Task: estimate the SCAN result for ScZrNO2 (Imma).
Answer: cell volume 247.7 Å³ and number of atoms in the cell 20